AgCsCl3 [No. 139]
functional: r2SCAN + spin-orbit coupling
remark: The undoped crystal's own electrons and holes change the coefficient by 10 μV/K or more up to 10²¹ per cm³ at 300 K, up to 10²¹ at 600 K and up to 10²¹ at 900 K, and the second set's often at heavier doping and lower temperature too. Those values, of which some even have their sign reversed, hang on the overlap, and on giving electrons and holes the same relaxation time. r2SCAN can close a real gap. HSE06 gives these bands no gap
intrinsic electron or hole concentration at 300 K: 6.5e+20 per cm³
intrinsic electron or hole concentration at 600 K: 6.8e+20 per cm³
intrinsic electron or hole concentration at 900 K: 7.4e+20 per cm³

Sc2MgSe4 spinel
functional: r2SCAN + spin-orbit coupling
intrinsic electron or hole concentration at 900 K: 1.5e+16 per cm³